At the phonons at Γ and the response to a field (r²SCAN+rVV10) level, IrTe$_{6}$Br$_{3}$ (#167) shows a static dielectric constant used in AMSET of 23.1 and an effective energy of the polar optical phonons of 14 meV.
According to phonons at Γ and the response to a field (r²SCAN+rVV10), Ba$_{2}$GeAs$_{2}$ (#14) has a static dielectric constant used in AMSET of 16.8 and an effective energy of the polar optical phonons of 18 meV.